DFT results

formula	space group	functional	remark	result
BiAlCdTe	#160	HSE06 with spin–orbit coupling	-	undoped conductivity over relaxation time (300 K) 0.092 ×10¹⁸ per Ω m s; undoped conductivity over relaxation time (600 K) 0.48 ×10¹⁸ per Ω m s; undoped conductivity over relaxation time (900 K) 1.1 ×10¹⁸ per Ω m s
PdNi3Ti2HfAs4	#6	HSE06 with spin–orbit coupling	-	undoped conductivity over relaxation time (best conducting, 300 K) 31 ×10¹⁸ per Ω m s; undoped conductivity over relaxation time (best conducting, 600 K) 34 ×10¹⁸ per Ω m s; undoped conductivity over relaxation time (best conducting, 900 K) 40 ×10¹⁸ per Ω m s; undoped conductivity over relaxation time (second, 300 K) 12 ×10¹⁸ per Ω m s; undoped conductivity over relaxation time (second, 600 K) 15 ×10¹⁸ per Ω m s; undoped conductivity over relaxation time (second, 900 K) 17 ×10¹⁸ per Ω m s
ordered AgGaTe1.5Se0.5	#5	r²SCAN with spin–orbit coupling	The undoped crystal's own electrons and holes change the coefficient by 10 μV/K or more up to 10¹⁸ per cm³ at 900 K, and the second set's often at heavier doping and lower temperature too. Those values hang on the gap, and on giving electrons and holes the same relaxation time. r2SCAN usually makes a gap too narrow. HSE06 gives these bands a gap of 1.11 eV	undoped conductivity over relaxation time (best conducting, 600 K) 0.0043 ×10¹⁸ per Ω m s; undoped conductivity over relaxation time (best conducting, 900 K) 0.070 ×10¹⁸ per Ω m s; undoped conductivity over relaxation time (second, 600 K) 0.0038 ×10¹⁸ per Ω m s; undoped conductivity over relaxation time (second, 900 K) 0.064 ×10¹⁸ per Ω m s; undoped conductivity over relaxation time (third, 600 K) 0.0035 ×10¹⁸ per Ω m s; undoped conductivity over relaxation time (third, 900 K) 0.060 ×10¹⁸ per Ω m s
SnAu2CaSe4	#23	r²SCAN with spin–orbit coupling	-	undoped conductivity over relaxation time (600 K) 1.2e-05 ×10¹⁸ per Ω m s; undoped conductivity over relaxation time (900 K) 0.0016 ×10¹⁸ per Ω m s
Rh3LaSi2	#191	r²SCAN with spin–orbit coupling	The undoped crystal's own electrons and holes change the coefficient by 10 μV/K or more up to 10²¹ per cm³ at 300 K, up to 10²¹ at 600 K and up to 10²¹ at 900 K, and the second set's often at heavier doping and lower temperature too. Those values, of which some even have their sign reversed, hang on the overlap, and on giving electrons and holes the same relaxation time	undoped conductivity over relaxation time (300 K) 460 ×10¹⁸ per Ω m s; undoped conductivity over relaxation time (600 K) 470 ×10¹⁸ per Ω m s; undoped conductivity over relaxation time (900 K) 470 ×10¹⁸ per Ω m s
TaN	#109	HSE06 with spin–orbit coupling	-	undoped conductivity over relaxation time (600 K) 0.0053 ×10¹⁸ per Ω m s; undoped conductivity over relaxation time (900 K) 0.11 ×10¹⁸ per Ω m s
Cu2MgSiSe4	I-42m	r²SCAN with spin–orbit coupling	-	undoped conductivity over relaxation time (900 K) 0.0039 ×10¹⁸ per Ω m s
BaCaMgSb2	Cmc21	HSE06 with spin–orbit coupling	-	undoped conductivity over relaxation time (300 K) 4.7e-06 ×10¹⁸ per Ω m s; undoped conductivity over relaxation time (600 K) 0.0062 ×10¹⁸ per Ω m s; undoped conductivity over relaxation time (900 K) 0.087 ×10¹⁸ per Ω m s
HgAg2GeTeS3	#8	r²SCAN with spin–orbit coupling	The undoped crystal's own electrons and holes change the coefficient by 10 μV/K or more up to 10¹⁸ per cm³ at 300 K, up to 10¹⁹ at 600 K and up to 10²⁰ at 900 K, and the second set's often at heavier doping and lower temperature too. Those values, of which some even have their sign reversed, hang on the gap, and on giving electrons and holes the same relaxation time. r2SCAN usually makes a gap too narrow. HSE06 gives these bands a gap of 0.80 eV	undoped conductivity over relaxation time (300 K) 0.011 ×10¹⁸ per Ω m s; undoped conductivity over relaxation time (600 K) 0.38 ×10¹⁸ per Ω m s; undoped conductivity over relaxation time (900 K) 1.4 ×10¹⁸ per Ω m s
InZnF3	#63	HSE06 with spin–orbit coupling	-	undoped conductivity over relaxation time (600 K) 0.11 ×10¹⁸ per Ω m s; undoped conductivity over relaxation time (900 K) 1.6 ×10¹⁸ per Ω m s
GaInCuAgTe4	#82	HSE06 with spin–orbit coupling	-	undoped conductivity over relaxation time (600 K) 0.00040 ×10¹⁸ per Ω m s; undoped conductivity over relaxation time (900 K) 0.014 ×10¹⁸ per Ω m s
ZrP2	Pnma	r²SCAN with spin–orbit coupling	The undoped crystal's own electrons and holes change the coefficient by 10 μV/K or more up to 10²¹ per cm³ at 300 K, up to 10²¹ at 600 K and up to 10²¹ at 900 K, and the second set's often at heavier doping and lower temperature too. Those values, of which some even have their sign reversed, hang on the overlap, and on giving electrons and holes the same relaxation time. r2SCAN can close a real gap. HSE06 gives these bands no gap	undoped conductivity over relaxation time (c, 600 K) 49 ×10¹⁸ per Ω m s; undoped conductivity over relaxation time (c, 900 K) 51 ×10¹⁸ per Ω m s